Calculated properties

Q: What does r2SCAN meta-GGA give for ScCoC2 in P4/nmm, #129?
A: The cell volume V (8 atoms) is 80.00 Å³ and the volume per atom is 10.00 Å³.